Simulation summary

r2SCAN with HSE06 band edges gives S on Se's site in Cu2ZnSiSe2S2 (C2) (in the growth that favours it most) a defect formation energy at the valence band maximum (q = 0) of 0.03 eV.

r2SCAN with HSE06 band edges predicts that a Cu-on-Li antisite in CuLiO (I4/mmm) (at the chemical potential limit most favorable to the defect) has a defect formation energy at the valence band maximum (q = +1) of 0.36 eV, a defect formation energy at the valence band maximum (q = 0) of 0.38 eV, a defect formation energy at the valence band maximum (q = -1) of 2.66 eV and a defect formation energy at the valence band maximum (q = -2) of 4.95 eV.

r2SCAN with HSE06 band edges predicts that Ge-site P in Ge₅Si₁₁ (P1) (Wyckoff position 1a at (0.0, 0.87, 0.37), chemical potentials most favourable to the defect) (remark: further charges may be stable) has a defect formation energy at the valence band maximum (q = +1) of -0.10 eV and a defect formation energy at the valence band maximum (q = 0) of 0.96 eV.

r2SCAN+rVV10 with HSE06 band edges gives a Se-site vacancy in Sn₂TeSe₆ (C2/m) (4i site, fractional coordinates 0.17, 0, 0.09, growth regime where this defect forms most readily) (remark: further charges may be stable) a defect formation energy at the valence band maximum (q = +2) of 0.92 eV, a defect formation energy at the valence band maximum (q = +1) of 1.29 eV and a defect formation energy at the valence band maximum (q = 0) of 1.49 eV.

r2SCAN+rVV10 with HSE06 band edges gives a native Sc interstitial in Sc₂TeS₂ (Immm) (at the chemical potential limit most favorable to the defect) (remark: further charges may be stable) a defect formation energy at the valence band maximum (q = +3) of -2.11 eV and a defect formation energy at the valence band maximum (q = +2) of -1.35 eV.

r2SCAN+rVV10 with HSE06 band edges gives a Ba-site vacancy in SnZnBaS₄ (Fdd2) (Wyckoff position 8a at (0, 0, 0.5), chemical potentials most favourable to the defect) (remark: further charges may be stable) a defect formation energy at the valence band maximum (q = +4) of 1.28 eV, a defect formation energy at the valence band maximum (q = 0) of 2.90 eV and a defect formation energy at the valence band maximum (q = -2) of 5.18 eV.

r2SCAN+rVV10 with HSE06 band edges predicts that Sb on As's site in stibioclaudetite (SbAsO3) (P21/c) (in the growth that favours it most) has a defect formation energy at the valence band maximum (q = 0) of 0.21 eV, a defect formation energy at the valence band maximum (q = -1) of 4.46 eV, a defect formation energy at the valence band maximum (q = -3) of 12.07 eV and a defect formation energy at the valence band maximum (q = -4) of 17.01 eV.

r2SCAN with HSE06 band edges gives O-site N in hafnium titanate (P2/c) (4g site at (0.25, 0.44, 0.99), under growth conditions most favorable to the defect) (remark: further charges may be stable) a defect formation energy at the valence band maximum (q = +3) of -3.09 eV, a defect formation energy at the valence band maximum (q = 0) of 2.73 eV and a defect formation energy at the valence band maximum (q = -1) of 4.30 eV.

r2SCAN+rVV10 with HSE06 band edges gives Sn-site Ni in Sn₂Cd₂SbP₃ (C2) (at the chemical potential limit most favorable to the defect) a defect formation energy at the valence band maximum (q = 0) of 2.15 eV, a defect formation energy at the valence band maximum (q = -1) of 2.49 eV, a defect formation energy at the valence band maximum (q = -2) of 3.29 eV and a defect formation energy at the valence band maximum (q = -3) of 4.73 eV.

r2SCAN with HSE06 band edges gives a native O interstitial in RbZnH₂Se₂O₆Cl (P2/c) (at the chemical potential limit most favorable to the defect) a defect formation energy at the valence band maximum (q = +1) of 1.31 eV, a defect formation energy at the valence band maximum (q = 0) of 2.39 eV, a defect formation energy at the valence band maximum (q = -1) of 4.36 eV and a defect formation energy at the valence band maximum (q = -2) of 7.74 eV.

r2SCAN with HSE06 band edges predicts that O-site F in TiAl₄O₈ (C2/m) (4i site, fractional coordinates 0.17, 0, 0.23, growth regime where this defect forms most readily) (remark: further charges may be stable; Its formation energy is below zero at every Fermi level, so either the crystal takes up this defect in bulk, or a competing phase that would limit it isn't listed) has a defect formation energy at the valence band maximum (q = +1) of -3.69 eV and a defect formation energy at the valence band maximum (q = 0) of -0.44 eV.

r2SCAN with HSE06 band edges predicts that a Ga-site vacancy in Ga₃InO₆ (P1̄) (2i site, fractional coordinates 0.11, 0.17, 0.71, growth regime where this defect forms most readily) has a defect formation energy at the valence band maximum (q = +3) of 1.78 eV, a defect formation energy at the valence band maximum (q = +2) of 2.75 eV, a defect formation energy at the valence band maximum (q = +1) of 4.04 eV, a defect formation energy at the valence band maximum (q = 0) of 5.73 eV, a defect formation energy at the valence band maximum (q = -2) of 9.69 eV and a defect formation energy at the valence band maximum (q = -3) of 12.41 eV.

r2SCAN with HSE06 band edges gives S vacancy in SrSF (Cmce) (in the growth that favours it most) a defect formation energy at the valence band maximum (q = 0) of 0.78 eV.

r2SCAN with HSE06 band edges gives an interstitial H atom in bismuth trioxide (P4̄2₁c) (at the chemical potential limit most favorable to the defect) a defect formation energy at the valence band maximum (q = +1) of -1.79 eV, a defect formation energy at the valence band maximum (q = 0) of 0.88 eV and a defect formation energy at the valence band maximum (q = -1) of 4.02 eV.

r2SCAN with HSE06 band edges gives interstitial Cu in Sn(SO3)2 (P21/c) (in the growth that favours it most) a defect formation energy at the valence band maximum (q = +2) of -2.10 eV, a defect formation energy at the valence band maximum (q = +1) of -1.04 eV and a defect formation energy at the valence band maximum (q = -1) of 5.50 eV.

r2SCAN with HSE06 band edges gives a Bi-on-Sc antisite in bismuth scandium oxide (R3c) (at the chemical potential limit most favorable to the defect) (remark: further charges may be stable) a defect formation energy at the valence band maximum (q = +2) of -2.38 eV, a defect formation energy at the valence band maximum (q = +1) of -0.62 eV and a defect formation energy at the valence band maximum (q = 0) of 0.81 eV.

r2SCAN+rVV10 with HSE06 band edges gives an As-on-Ga antisite in chalcopyrite-ordered GaInAs₂ (at the chemical potential limit most favorable to the defect) (remark: further charges may be stable) a defect formation energy at the valence band maximum (q = +2) of 0.45 eV, a defect formation energy at the valence band maximum (q = +1) of 0.80 eV and a defect formation energy at the valence band maximum (q = 0) of 1.54 eV.

r2SCAN with HSE06 band edges predicts that an interstitial H atom in Ca₅SrO₆ (C2/m) (at the chemical potential limit most favorable to the defect) has a defect formation energy at the valence band maximum (q = +1) of -1.12 eV and a defect formation energy at the valence band maximum (q = -1) of 5.92 eV.

r2SCAN with HSE06 band edges gives O-site S in Nb₂SrO₄ (Pbcm) (Wyckoff 4d, x = 0.49, y = 0.65, z = 0.25, most favourable chemical potentials for this defect) a defect formation energy at the valence band maximum (q = -1) of 2.80 eV and a defect formation energy at the valence band maximum (q = -2) of 4.97 eV.

r2SCAN with HSE06 band edges predicts that a Bi-site vacancy in Bi₂O₆S (C2/c) (at the chemical potential limit most favorable to the defect) has a defect formation energy at the valence band maximum (q = +2) of 2.32 eV, a defect formation energy at the valence band maximum (q = +1) of 3.11 eV, a defect formation energy at the valence band maximum (q = 0) of 4.56 eV, a defect formation energy at the valence band maximum (q = -1) of 5.91 eV and a defect formation energy at the valence band maximum (q = -3) of 7.13 eV.

r2SCAN with HSE06 band edges predicts that a S-site vacancy in lithium orthothioborate (Pnma) (4c site (0.3, 0.25, 0.16), most favorable growth conditions for this defect) has a defect formation energy at the valence band maximum (q = +2) of -0.47 eV, a defect formation energy at the valence band maximum (q = +1) of 1.25 eV, a defect formation energy at the valence band maximum (q = 0) of 3.12 eV and a defect formation energy at the valence band maximum (q = -1) of 7.27 eV.

r2SCAN with HSE06 band edges predicts that a native Se interstitial in Zn₄Se₃S (P4̄3m) (at the chemical potential limit most favorable to the defect) has a defect formation energy at the valence band maximum (q = +2) of 1.79 eV, a defect formation energy at the valence band maximum (q = +1) of 1.85 eV, a defect formation energy at the valence band maximum (q = 0) of 2.43 eV and a defect formation energy at the valence band maximum (q = -1) of 5.37 eV.

r2SCAN with HSE06 band edges predicts that interstitial Y in orthorhombic YF3 (Pnma) (in the growth that favours it most) has a defect formation energy at the valence band maximum (q = +3) of -16.36 eV, a defect formation energy at the valence band maximum (q = +2) of -9.59 eV, a defect formation energy at the valence band maximum (q = +1) of -1.97 eV, a defect formation energy at the valence band maximum (q = 0) of 6.27 eV, a defect formation energy at the valence band maximum (q = -1) of 15.43 eV and a defect formation energy at the valence band maximum (q = -2) of 24.88 eV.

r2SCAN with HSE06 band edges predicts that a substitutional Al dopant in carbon (Fd3̄m) (at the chemical potential limit most favorable to the defect) has a defect formation energy at the valence band maximum (q = +1) of 7.75 eV, a defect formation energy at the valence band maximum (q = 0) of 8.20 eV and a defect formation energy at the valence band maximum (q = -1) of 9.44 eV.